DFT results

AlGaB4 in Immm by DFT-r2SCAN -> unit cell volume 106.8 Å³, number of atoms in the cell 12, volume per atom 8.897 Å³
Gd2Au2In in P4/mbm by DFT-HSE06 -> unit cell volume 242.8 Å³, number of atoms in the cell 10
Al4Se3S in P3m1 by PET-MAD-S 1.6+D3(BJ) (machine-learned potential) -> volume of the unit cell 192.6 Å³, number of atoms in the cell 8
Hg3Zn3Se4S2 in I-42d by DFT-r2SCAN -> conventional cell volume (Z = 4) 1185 Å³
Pb4MgS5 in I4 by DFT-r2SCAN -> cell volume (20 atoms) 503.2 Å³
C15 HfZn2 in Fd-3m by DFT-PBE -> unit-cell volume (Z = 8) 396.7 Å³
Ba2MnNbO6 in I4/mmm by DFT-r2SCAN -> unit cell volume 268.8 Å³, number of atoms in the cell 20
SrMg2Sb2 in I4/mmm by DFT-PBEsol -> conventional cell volume (Z = 2) 285.6 Å³
Li2InBiBr6 in R-3 by TM -> volume of the unit cell (hexagonal axes) 959.5 Å³, number of atoms in the cell 30
NaMoRe2O6 in P1 by DFT-r2SCAN -> conventional cell volume 467.2 Å³, number of atoms in the cell 40
CuAu2 in C2/c by DFT-PBEsol -> unit cell volume (12 atoms) 186.5 Å³
Gd2V2MoCr4 in P21/c by PBE+U -> volume of the conventional unit cell 315.4 Å³, number of atoms in the cell 18
Zn3Si2GeP6 in C2 by DFT-r2SCAN -> conventional cell volume 460.5 Å³, number of formula units Z 2
SrCuSn3 in Cmmm by DFT-r2SCAN -> volume of the conventional unit cell 522.2 Å³, number of atoms in the cell 20
Y3Pt4In2 in C2/m by DFT-r2SCAN -> cell volume V 390.2 Å³, number of atoms in the cell 18, volume per atom 21.68 Å³
TiRuP2 in P21/m by r2SCAN+rVV10 -> unit cell volume 116.3 Å³, number of atoms in the cell 8, volume per atom 14.54 Å³
Pr3CBr5 in C2/m by r2SCAN+rVV10 -> conventional cell volume 1058 Å³, number of formula units Z 4, volume per atom 29.40 Å³
Be2ZnHgS4 in Pm by DFT-r2SCAN -> unit cell volume 144.9 Å³, number of atoms in the cell 8, volume per atom 18.11 Å³
brookite TiO2 in Pbca by SevenNet-l3i5+D3(BJ) (machine-learned potential) -> unit-cell volume 259.9 Å³, number of formula units Z 8, volume per atom 10.83 Å³
MgIn14TcO24 in P-1 by HSEsol -> cell volume (40 atoms) 499.6 Å³, volume per atom 12.49 Å³
BaSrZr2O6 in P4/mmm by LDA+U -> unit-cell volume 140.6 Å³, number of formula units Z 1
ThCu2P2 in P-3m1 by TM -> cell volume (5 atoms) 87.58 Å³
CaLi2 in Imma by DFT-PBEsol -> conventional cell volume (Z = 4) 326.7 Å³, volume per atom 27.23 Å³
Zr2Zn3Al2Sn in F222 by DFT-PBEsol -> unit cell volume 1096 Å³, number of atoms in the cell 64
TaMo2W3 in P4/mmm by DFT-PBEsol -> cell volume 95.08 Å³, number of formula units Z 1
Pd3Ga in I4/mmm by DFT-r2SCAN -> conventional cell volume (Z = 2) 117.3 Å³
SiSe in P63mc by r2SCAN+rVV10 -> volume of the conventional unit cell (Z = 2) 104.2 Å³
NiNbTe2 in Pmna by DFT-PBE -> unit cell volume 391.7 Å³, number of atoms in the cell 16
La4Al2O in I4/mmm by DFT-PBEsol -> unit cell volume 383.0 Å³, number of formula units Z 2
TiGeSb in P4/nmm by DFT-r2SCAN -> volume of the unit cell (6 atoms) 112.9 Å³
YPdSi2 in Pnma by DFT-r2SCAN -> cell volume 282.6 Å³, number of atoms in the cell 16
Re3Ir in Pm-3m by PET-OMat-S (machine-learned potential) -> unit cell volume (Z = 1) 59.42 Å³